DFT results

Task: estimate the PET-OMat-S (machine-learned potential) result for MgPdAg6 (#69).
Answer: conventional cell volume (Z = 4) 557.7 Å³

Task: estimate the r2SCAN+D3(BJ) result for C8H6N2O2S4 (#2).
Answer: conventional cell volume (Z = 1) 268.5 Å³

Q: What does SCAN+rVV10 give for SrLaNO (#160)?
A: The conventional cell volume (hexagonal axes) is 215.4 Å³ and the number of atoms in the cell is 12.

Task: estimate the r2SCAN result for GdTiTaO6 (#19).
Answer: conventional cell volume (36 atoms) 429.8 Å³ and volume per atom 11.94 Å³

Task: estimate the r2SCAN result for Y4InN3 (#194).
Answer: conventional cell volume (Z = 2) 285.9 Å³

Task: estimate the LDA result for AgBiOCl2 (Cmcm).
Answer: conventional cell volume (Z = 4) 394.0 Å³ and volume per atom 19.70 Å³

Q: What does LDA give for CuBS2 (I-42d)?
A: The conventional cell volume (16 atoms) is 215.7 Å³.

Task: estimate the r2SCAN result for LiGaSi2O6 (P21/c).
Answer: conventional cell volume (Z = 4) 402.8 Å³

Q: What does LDA give for YInTeSe (#160)?
A: The conventional cell volume (hexagonal axes) is 343.5 Å³ and the number of formula units Z is 3.

Q: What does r2SCAN give for m-LaNbO4?
A: The conventional cell volume is 334.3 Å³, the number of formula units Z is 4 and the volume per atom is 13.93 Å³.

Task: estimate the r2SCAN result for KTaO3 (#62).
Answer: conventional cell volume (Z = 4) 304.5 Å³

Q: What does r2SCAN give for Y2Os2CGe2 (C2/m)?
A: The conventional cell volume is 245.9 Å³ and the number of atoms in the cell is 14.

Q: What does r2SCAN+rVV10 give for CsAu (#225)?
A: The conventional cell volume is 362.9 Å³ and the number of formula units Z is 4.

Task: estimate the r2SCANh result for Cu8OsSi3Se12 (P1).
Answer: conventional cell volume (Z = 1) 497.0 Å³

Q: What does r2SCAN give for KZn2(BO3)Br2 (#155)?
A: The conventional cell volume (hexagonal axes) is 606.1 Å³ and the number of atoms in the cell is 27.

Task: estimate the r2SCAN result for Bi2HgSe2Br4 (#12).
Answer: conventional cell volume (18 atoms) 548.8 Å³

Q: What does PET-OMat-S (machine-learned potential) give for CdMgHg2STe3 (#39)?
A: The conventional cell volume is 1065 Å³ and the number of formula units Z is 4.

Q: What does PBEsol give for ordered InP0.25Sb0.75 (#25)?
A: The conventional cell volume (8 atoms) is 257.1 Å³.

Task: estimate the PBE result for Si2CGe (#160).
Answer: conventional cell volume (hexagonal axes) 183.9 Å³ and number of atoms in the cell 12

Q: What does r2SCAN+rVV10 give for TiMoS2Te2 (#187)?
A: The conventional cell volume is 134.0 Å³ and the number of atoms in the cell is 6.

Task: estimate the SevenNet-l3i5 (machine-learned potential) result for FePtPd6Ni8 (Cmmm).
Answer: conventional cell volume 418.3 Å³ and number of formula units Z 2

Q: What does PBE give for PbTiO2S (#38)?
A: The conventional cell volume (Z = 2) is 163.7 Å³.

Q: What does PBE give for cubic perovskite KMgF3 (Pm-3m)?
A: The conventional cell volume (5 atoms) is 66.23 Å³ and the volume per atom is 13.25 Å³.

Q: What does r2SCAN give for Y5SbAs4 (Immm)?
A: The conventional cell volume is 514.6 Å³ and the number of formula units Z is 2.

Task: estimate the PBEsol result for Hg5Se2Te3 (R3m).
Answer: conventional cell volume (hexagonal axes) 970.2 Å³, number of atoms in the cell 30 and volume per atom 32.34 Å³

Task: estimate the PET-OMat-S (machine-learned potential) result for Hf2Ni3Si4 (#64).
Answer: conventional cell volume 487.2 Å³ and number of formula units Z 4

Q: What does r2SCAN+D3(BJ) give for Hf2VTe6 (#12)?
A: The conventional cell volume is 537.5 Å³, the number of formula units Z is 2 and the volume per atom is 29.86 Å³.

Task: estimate the PBEsol result for Sr2SbBr (#123).
Answer: conventional cell volume 138.1 Å³, number of formula units Z 1 and volume per atom 34.52 Å³

Q: What does SCAN give for Ag3PO4 (P-43n)?
A: The conventional cell volume is 215.8 Å³ and the number of atoms in the cell is 16.

Task: estimate the r2SCAN+rVV10 result for CH8N3O4PS (#15).
Answer: conventional cell volume (144 atoms) 1362 Å³

Q: What does PBEsol give for InMgF3 (#221)?
A: The conventional cell volume is 67.15 Å³ and the number of formula units Z is 1.

Q: What does GFN1-xTB (tight binding) give for ordered Si0.375Ge0.625 (#8)?
A: The conventional cell volume (16 atoms) is 373.9 Å³ and the volume per atom is 23.37 Å³.